Computed values

Task: estimate the HSE06 result for ZrLa₂CaO₆ (R-3).
Answer: cell volume (hexagonal axes) 447.1 Å³ and number of atoms in the cell 30

Task: estimate the PBE result for TiBaO₃ (Amm2).
Answer: cell volume (10 atoms) 134.7 Å³

Task: estimate the rVV10 result for C₄S₆ (P2₁/c).
Answer: cell volume (Z = 2) 381.9 Å³

Q: What does r2SCAN give for Cs₂Ni₃C₁₄Bi₄ (P6/m)?
A: The cell volume (Z = 1) is 455.4 Å³ and the volume per atom is 19.80 Å³.

Task: estimate the r²SCAN+U+rVV10 result for VSn₂F₈ (C2/m).
Answer: cell volume 330.7 Å³, number of atoms in the cell 22 and volume per atom 15.03 Å³

Task: estimate the PBE+U result for FeKO₂ (P2₁2₁2₁).
Answer: cell volume (16 atoms) 266.9 Å³

Task: estimate the HSEsol result for MgCsSb (P6₃/mmc).
Answer: cell volume (Z = 2) 237.6 Å³

Task: estimate the PBE result for ordered Hf₀.₅Ti₀.₅Si₂ (Amm2).
Answer: cell volume 184.6 Å³, number of atoms in the cell 12 and volume per atom 15.38 Å³

Q: What does r²SCAN+rVV10 give for ZnPdBa₂ (Amm2)?
A: The cell volume (8 atoms) is 262.6 Å³ and the volume per atom is 32.82 Å³.

Task: estimate the SevenNet-l3i5 (machine-learned potential) result for Sc2LiGa2 (P4/mbm) (remark: doubtful: it relaxed to a cell whose proportions differ from the given one's by over 8%).
Answer: cell volume (Z = 2) 196.7 Å³

Task: estimate the PBEsol result for Nb₄Ti (R-3m).
Answer: cell volume (hexagonal axes) 259.6 Å³ and number of formula units Z 3

Q: What does SevenNet-l3i5 (machine-learned potential) give for In₂NSb (P3m1)?
A: The cell volume (4 atoms) is 94.14 Å³ and the volume per atom is 23.54 Å³.